Computed values

At the PBE0 level, K4Nb2S11 [Pca21] shows a cell volume V of 1848 Å³ and a number of formula units Z of 4.
According to PBEsol, ZnPtHf [Cmcm] has a cell volume V of 201.0 Å³, a number of atoms in the cell of 12 and a volume per atom of 16.75 Å³.